Calculated properties

crystal & space group & functional & result \\
\hline
hexagonal K₂LuTe₂Cl & P6₃/mmc & r2SCAN+rVV10 & unit cell volume (Z = 2) 394.7 Å³; volume per atom 32.89 Å³ \\
Y2Mn2AlSb & Amm2 & MACE-MPA-0 (machine-learned potential) & unit cell volume (Z = 2) 257.5 Å³; volume per atom 21.46 Å³ \\
monoclinic LaMg₁₁Rh & C2/m & r2SCAN & volume of the unit cell 586.3 Å³; number of formula units Z 2 \\
rock-salt YAs & - & PET-OMat-S (machine-learned potential) & unit cell volume (Z = 4) 198.2 Å³ \\
hexagonal Nb₃SnTe₆ & P6₃22 & r2SCAN & conventional cell volume (20 atoms) 589.2 Å³ \\
B11 TiAg & P4/nmm & PBE & conventional cell volume (Z = 2) 70.01 Å³ \\
InAl3As2Sb2 & R3m & HSE06 & cell volume V (hexagonal axes) 659.3 Å³; number of formula units Z 3 \\
cubic TiSiO₄ & F4̄3m & r2SCAN & cell volume (24 atoms) 491.5 Å³ \\
KFeO(CO3) & P21/c & r2SCAN+U & volume of the unit cell 360.6 Å³; number of formula units Z 4; volume per atom 12.88 Å³ \\
orthorhombic Sr₂IrRhIn₄ & Amm2 & HSEsol & volume of the unit cell (16 atoms) 372.5 Å³ \\
trigonal K₂PtC₂ & P3̄m1 & PBEsol & cell volume (5 atoms) 117.2 Å³ \\
Y3Zn2Ga & C2/m & SOGGA11 & cell volume (Z = 2) 290.2 Å³; volume per atom 24.19 Å³ \\
cubic AuBiTe & P2₁3 & PBEsol & volume of the unit cell 325.5 Å³; number of formula units Z 4 \\
Rh7Pt & Fm-3m & BEEF-vdW & unit cell volume 463.1 Å³; number of formula units Z 4 \\
cubic VIr & Pm3̄m & PET-OMat-S (machine-learned potential) & unit cell volume 28.39 Å³; number of formula units Z 1 \\
tetragonal Ti₂CN & P4/mmm & PET-OMat-S (machine-learned potential) & unit-cell volume (Z = 1) 39.52 Å³ \\
PdPt2Se6 & R-3 & rVV10 & unit-cell volume (hexagonal axes, Z = 3) 581.1 Å³ \\
Ca2In & P-62m & BEEF-vdW & unit-cell volume 307.4 Å³; number of atoms in the cell 9 \\
monoclinic PdPtSb₄ & P2₁/c & r2SCAN & volume of the conventional unit cell (12 atoms) 276.5 Å³ \\
rock-salt BaS & - & PBE & volume of the conventional unit cell (8 atoms) 266.8 Å³; volume per atom 33.35 Å³ \\
B2 ErCd & - & MACE-MPA-0 (machine-learned potential) & volume of the conventional unit cell (2 atoms) 51.27 Å³; volume per atom 25.63 Å³ \\
tetragonal RbNiFeAs₂ & I4̄m2 & PET-OMat-S (machine-learned potential) & volume of the conventional unit cell 210.7 Å³; number of atoms in the cell 10 \\
orthorhombic CdInGaSe₄ & P222 & MACE-MPA-0 (machine-learned potential) & volume of the conventional unit cell (Z = 1) 203.6 Å³ \\
monoclinic Au₈Sc₇NbS₁₆ & C2/m & r2SCANh & conventional cell volume 1445 Å³; number of formula units Z 2 \\
orthorhombic CaPdSn₄ & Cmcm & PBEsol & unit cell volume 583.2 Å³; number of atoms in the cell 24; volume per atom 24.30 Å³ \\
rhombohedral Sr₂BiSbO₆ & R3̄ & CHGNet 0.3.0 (machine-learned potential) & volume of the conventional unit cell (hexagonal axes) 457.1 Å³; number of atoms in the cell 30 \\
rhombohedral Pb₄SnSeTe₄ & R3̄m & PET-OMat-S (machine-learned potential) & unit cell volume (hexagonal axes, 30 atoms) 1014 Å³; volume per atom 33.81 Å³ \\
monoclinic SnGeSi₆ & Pm & GFN1-xTB (tight binding) & unit cell volume 186.0 Å³; number of formula units Z 1 \\
rhombohedral Ga₃Al₅As₄Sb₄ & R3m & r2SCAN & unit cell volume (hexagonal axes) 1249 Å³; number of formula units Z 3; volume per atom 26.02 Å³ \\
w-BN & - & PBE & unit cell volume 24.08 Å³; number of formula units Z 2; volume per atom 6.019 Å³ \\
Pt3CuSi6 & R-3m & MACE-MPA-0 (machine-learned potential) & unit cell volume (hexagonal axes, 30 atoms) 476.7 Å³; volume per atom 15.89 Å³ \\
ZnTe & - & PET-OMat-S (machine-learned potential) & volume of the conventional unit cell 236.3 Å³; number of atoms in the cell 8 \\